DFT results

At the r2SCAN+rVV10 level, C$_{20}$H$_{13}$ClO$_{2}$S (P-1) shows a quadrupole coupling size (Cl) of 69.0 MHz and a highest NQR line (Cl) of 34.5 MHz. According to r²SCAN, Ca$_{2}$VO$_{4}$Br (Pbcm) has a density of 3.63 g/cm³, an energy above competing phases of -13 meV/atom and a cohesive energy of 5.69 eV/atom.